First-principles data

| compound | space group | theory | result |
|---|---|---|---|
| tetragonal BaNO2Ta | P4mm | r2SCAN | cell volume V (Z = 1) 71.30 Å³ |
| tetragonal PbCd4S5 (lead cadmium sulfide) | I4/mmm | vdW-DF | unit cell volume (20 atoms) 472.2 Å³ |
| trigonal Fe-Co-Pd compound FeCoPd | P3m1 | EAM (force field) | cell volume 38.08 Å³; number of formula units Z 1 |
| monoclinic CdSSe2TeZn3 | Pm | PET-OMat-S+D3(BJ) (machine-learned potential) | volume of the conventional unit cell 197.2 Å³; number of formula units Z 1 |